the a-In₂Ti₂O₇/GaN interface was studied in dielectric-dependent PBE0 (remark: a learned potential made the glass), where its calculated band gap of the dielectric equals 4.403 eV.
the a-CaO/WS₂ monolayer interface was studied in dielectric-dependent PBE0 (remark: a learned potential made the glass; this method failed its lab check), where its calculated band gap of the dielectric equals 4.768 eV.
amorphous La0.8Mg0.2O1.4 on GaN was studied in dielectric-dependent PBE0 (remark: a learned potential made the glass), where its calculated band gap of the dielectric equals 5.192 eV.
amorphous AlN on monolayer MoS2 was studied in dielectric-dependent PBE0 (remark: a learned potential made the glass; this method failed its lab check), where its calculated band gap of the dielectric equals 3.638 eV.